First-principles data

AgCuAl2Se4 (silver copper aluminum selenide) in I-42m, No. 121; r²SCAN; volume of the conventional unit cell (Z = 2): 367.5 Å³; volume per atom: 22.97 Å³
NiCuSn in I4mm; MACE-MPA-0 (machine-learned potential); unit-cell volume: 89.00 Å³; number of atoms in the cell: 6; volume per atom: 14.83 Å³
CaO3 in Aea2; r²SCAN; cell volume (16 atoms): 192.8 Å³
AgTlSnCl3F3 in P1, No. 1; PBEsol; unit cell volume: 218.0 Å³; number of atoms in the cell: 9
Ta-V-Cu compound TaV3Cu2 in P1, No. 1; r²SCAN; volume of the unit cell: 81.60 Å³; number of formula units Z: 1
Ag13Te (silver telluride) in P-1, No. 2; r2SCAN+rVV10; unit-cell volume (Z = 2): 518.0 Å³
Na3BeH5 (sodium beryllium hydride) in I4/mcm, No. 140; r²SCAN; cell volume V (Z = 4): 394.2 Å³
Ge3As2Te6 in R-3m; r2SCAN+rVV10; volume of the conventional unit cell (hexagonal axes): 897.6 Å³; number of formula units Z: 3
PdMoF8 (palladium molybdenum fluoride) in Ima2, No. 46; r2SCAN+U; unit cell volume (40 atoms): 613.6 Å³
Au-Ag compound Au3Ag in P-6m2, No. 187; PBEsol; unit cell volume (4 atoms): 67.65 Å³
Ag-In-Sn compound Ag2In3Sn3 in C222, No. 21; PBEsol; unit cell volume (16 atoms): 372.8 Å³
La2NiIrO6 (lanthanum nickel iridium oxide) in P21/c, No. 14; r²SCAN; cell volume V: 248.4 Å³; number of atoms in the cell: 20
thortveitite-type In2Si2O7; vdW-DF-cx; volume of the conventional unit cell (Z = 2): 268.8 Å³; volume per atom: 12.22 Å³
Si in P43212; MACE-MPA-0 (machine-learned potential); unit-cell volume: 216.2 Å³; number of atoms in the cell: 12
KLaPd4 in F-43m; r²SCAN; volume of the conventional unit cell (Z = 4): 474.0 Å³
LiBeH3 (lithium beryllium hydride) in C2, No. 5; r²SCAN; unit-cell volume: 182.8 Å³; number of formula units Z: 4
K2FeO3 (potassium iron oxide) in P21/c, No. 14; r²SCAN; cell volume: 365.8 Å³; number of formula units Z: 4
SbSF in Pnma; rev-vdW-DF2; cell volume (12 atoms): 264.1 Å³; volume per atom: 22.01 Å³
Ir4Pt6Ni2CuAu3 in P1, No. 1; CHGNet 0.3.0 (machine-learned potential); unit-cell volume (16 atoms): 242.2 Å³
bixbyite-type Tl2O3; r2SCAN+rVV10; unit-cell volume: 1179 Å³; number of formula units Z: 16
CaH2F4 in Fddd, No. 70; PBEsol; unit cell volume: 591.6 Å³; number of atoms in the cell: 56
BaN6 (barium nitride) in P63/m, No. 176; r²SCAN; unit cell volume: 347.8 Å³; number of atoms in the cell: 14
Ti10NbW2MoN14 in P1, No. 1; r²SCAN; volume of the conventional unit cell: 272.2 Å³; number of atoms in the cell: 28
LaYRhGe in Amm2; optB86b-vdW; cell volume V: 187.4 Å³; number of formula units Z: 2
Sc-Nb-Fe compound ScNb3Fe8 in R3m, No. 160; r²SCAN; unit cell volume (hexagonal axes): 499.3 Å³; number of formula units Z: 3
Ga5As2Sb3 in I-4m2, No. 119; GAM; unit-cell volume: 575.4 Å³; number of formula units Z: 2
Al2In2AsSb3 in C2, No. 5; r²SCAN; unit cell volume: 485.9 Å³; number of formula units Z: 2
Zr2PtS2Se4 in P3m1; r2SCAN+rVV10; unit-cell volume (9 atoms): 208.8 Å³
Ni-Cu compound NiCu5 in Amm2, No. 38; EAM (force field); unit cell volume (Z = 2): 142.0 Å³
Y-Sc-Cu compound YScCu2 in Fm-3m, No. 225; PET-OMat-S (machine-learned potential); unit cell volume (16 atoms): 305.3 Å³
Cs2CaCl4 (cesium calcium chloride) in I4/mmm, No. 139; vdW-DF3-opt2; unit cell volume (Z = 2): 483.1 Å³
C14H13N3O3S in P21, No. 4; r2SCAN+rVV10; unit-cell volume (Z = 2): 650.1 Å³; volume per atom: 9.560 Å³